Computed values

1. Rb3CePu2Se6 (space group C2/m): r2SCAN+rVV10 electron effective mass for density of states calculations 9.5 m_0, electron effective density of states (Nc) at 300 K 7.4e+20 cm^-3, energy separation to the next conduction band of the same spin 0.01 eV, energy of the opposite-spin conduction band minimum above the CBM 0.97 eV, hole DOS effective mass 17 m_0, hole effective density of states (Nv) at 300 K 1.8e+21 cm^-3
2. BaNbO2(AsO4) (space group P21/c): r2SCAN meta-GGA elastic modulus c44 36.5 GPa, elastic modulus c55 23.0 GPa, elastic modulus c66 31.4 GPa, elastic modulus c15 4.9 GPa, elastic modulus c25 -3.8 GPa, elastic modulus c35 1.3 GPa
3. La2Be2ZrO7 (space group P-421m): r2SCAN meta-GGA enthalpy of formation -3.42 eV/atom
4. C4H9NO4Se (space group Pc, #7), under 4 GPa: HSE06+D3 lattice parameter a 6.448 Å, cell parameter along the b axis 4.665 Å, c 11.72 Å, volumetric mass density 2.239 g cm⁻³, mean nearest-neighbor separation 1.150 Å, shortest O–neighbor distance in the first coordination shell 1.037 Å
5. LaCuO3(01-12) (R-3c)/NbP(001) (I41md) stack: r2SCAN+rVV10 minimum distance across the interface d_min 1.97 Å
6. monazite lanthanum(III) phosphate, (011) surface plane, outermost layer O, subsurface O and La, from the bulk band edges: r2SCAN meta-GGA surface IP 7.42 eV
7. monoclinic zirconium(IV) oxide, calcium at the zirconium position adjacent to lanthanum at the zirconium position (Ca_{Zr}–La_{Zr}): HSE06 hybrid DFT (remark: the host may rearrange around Ca_Zr–La_Zr(+2); another spin is within 0.1 eV) spin magnetic moment in the +2 charge state 1 μ_B
8. wolframite-type manganese(II) molybdate (space group P2/c, #13), start: HSE06: spin-polarised G0W0@HSE06 (with r2SCAN+U's spin-orbit coupling added) E_g (HSE06+G0W0+SOC) 2.85 eV, conduction band edge spin splitting (HSE06+G0W0 with SOC) 0.00 eV, HSE06+G0W0+SOC energy of the lowest empty d level relative to the conduction band minimum 0.00 eV
9. sodium sulfhydrate (space group P21/m, #11): r2SCAN meta-GGA hole eff. mass (13° from [10−1]) 0.91 m_0, hole mass along the b-axis 1.6 m_0, hole eff. mass (10° from [101]) 2.5 m_0
10. SmIrSi3 (space group I4mm, #107): HSE06 hybrid DFT thermopower of the undoped material at 300 K assuming DOS-proportional scattering 9 uV/K, thermopower of the undoped material at 600 K assuming DOS-proportional scattering 14 uV/K, thermopower of the undoped material at 900 K assuming DOS-proportional scattering 17 uV/K
11. LaBi2O4F (space group P4/mmm, #123): r2SCAN meta-GGA V_zz(La) -16.5 ×10²¹ V/m², (V_xx − V_yy)/V_zz at the La site 0.00, La quadrupolar coupling constant C_Q (absolute value) 81.9 MHz, highest La NQR frequency 17.6 MHz, V_zz(Bi) -26.2 ×10²¹ V/m², (V_xx − V_yy)/V_zz at the Bi site 0.00
12. antimony sulfochloride (space group Pnma, #62): r2SCAN+rVV10 E(VB) − E(VB−1) 0.39 eV
13. PbCeTeO6 (space group P-31c): r2SCAN meta-GGA convex hull distance ΔE_hull 100 meV atom⁻¹, energy of cohesion 4.84 eV/atom, volumetric mass density 6.65 g cm⁻³, formation energy with SOC -1.889 eV/atom
14. Hg2ZnSeTe2 (space group P3m1, #156): Stillinger-Weber (force field) c44 16.73 GPa, ν_H 0.348, polycrystalline longitudinal sound velocity 3.055 km/s, v_t (polycrystal) 1.476 km/s, elastic Debye temperature θ_D 159.7 K
15. CaRh4Ge6 (space group I-42m): r2SCAN meta-GGA interband ε_2 at 3 eV 19, interband ε_2 at 5 eV 9.3
16. zirconium(IV) selenide (space group P-6m2, #187): r2SCAN+rVV10 electron effective mass for density of states calculations 6.5 m_0, electron effective density of states (Nc) at 300 K 4.1e+20 cm^-3, energy separation to the next conduction band 0.04 eV, hole eff. mass 0.44 m_0, hole DOS effective mass 2.0 m_0, hole effective density of states (Nv) at 300 K 7.1e+19 cm^-3